Simulation summary

| crystal | space group | method | remark | result |
|---|---|---|---|---|
| stannite CoCu₂SiS₄ | - | r2SCAN | - | unit cell volume (16 atoms) 281.3 Å³ |
| Pd₄LaBaGeSi₃ | P4/mmm | r2SCAN | - | conventional cell volume (40 atoms) 802.8 Å³; volume per atom 20.07 Å³ |
| Sn₂OCN₂ | Pccn | r²SCAN+rVV10 | - | cell volume V 392.6 Å³; number of atoms in the cell 24; volume per atom 16.36 Å³ |
| Ni₃ScB₂ | P6/mmm | PBEsol | - | cell volume (6 atoms) 61.19 Å³ |
| Cr3TiN | R-3m | MACE-MPA-0 (machine-learned potential) | doubtful | unit cell volume (hexagonal axes) 171.6 Å³; number of formula units Z 3 |
| Sn₂CdMgSb₄ | I4̄ | HSE06 | - | unit-cell volume 1668 Å³; number of formula units Z 6; volume per atom 34.76 Å³ |
| Ni₄MnPtFe₂ | P4/mmm | MACE-MPA-0 (machine-learned potential) | - | unit cell volume 96.66 Å³; number of atoms in the cell 8 |
| PbSi6 | P-3m1 | r2SCAN | - | cell volume (Z = 11) 1686 Å³ |
| BiP | R3m | PBEsol | - | unit cell volume (hexagonal axes) 148.7 Å³; number of atoms in the cell 6; volume per atom 24.78 Å³ |
| In₃VTi₄ | I4/mmm | HSE06 | - | unit-cell volume 283.8 Å³; number of atoms in the cell 16 |
| SrK₂SiO₄ | I4̄2m | SCAN | - | unit cell volume (16 atoms) 266.0 Å³ |
| YLaO₃ | R3̄ | MACE-MPA-0 (machine-learned potential) | - | volume of the conventional unit cell (hexagonal axes, 30 atoms) 490.7 Å³ |
| wurtzite MgTe | P63mc | HSE06 | - | conventional cell volume 135.3 Å³; number of formula units Z 2 |
| TcTi₂O₆ | Imm2 | r²SCAN+U | - | cell volume V 423.4 Å³; number of formula units Z 4 |
| PtO2 | Pa-3 | HISS | - | volume of the conventional unit cell (12 atoms) 114.7 Å³ |
| cubic double perovskite OsBa₂NaO₆ | - | r²SCAN+rVV10 | - | cell volume (40 atoms) 558.4 Å³ |